{"formula": "RuCuAl₂", "sg": "P6₃mc", "xc": "TM", "volume per atom [Å³ per atom]": 14.2}